{"formula": "Xe(110) (Fm-3m)/Lu2O3(110) (Ia-3) heterojunction", "xc": "r2SCAN+rVV10 with HSE06 band edges", "valence band offset ΔE_v (positive if lower in Lu2O3) [eV]": -2.23, "conduction band offset ΔE_c (positive if lower in Lu2O3) [eV]": -0.981}
{"formula": "HfAgB", "sg": "P-3m1", "xc": "r2SCAN", "optical reflectivity R at 450 nm [%]": 44, "optical reflectivity R at 550 nm [%]": 57, "optical reflectivity R at 633 nm [%]": 65, "optical reflectivity R at 650 nm [%]": 65}